Calculated properties

Se<sub>4</sub>V<sub>5</sub> [#87]
functional: GGA-PBEsol
unit cell volume: 276.5 Å³
number of atoms in the cell: 18
volume per atom: 15.36 Å³

Be2BO2N [P3m1]
functional: GGA-PBE
unit cell volume: 118.8 Å³
number of formula units Z: 3

D022 NbAl3 [I4/mmm]
functional: r²SCAN0
unit cell volume: 124.5 Å³
number of formula units Z: 2

Zn3In2Se6 [R3]
functional: r²SCAN
unit cell volume (hexagonal axes): 848.8 Å³
number of formula units Z: 3